[the study of a defect (r²SCAN+rVV10, along one configuration coordinate)] CdZn₄Te₅ (cadmium zinc telluride) in P3m1, Au at the Cd position: width of the defect's emission band at half its height, at 300 K = 0.23 eV, defect's Huang-Rhys factor = 9.6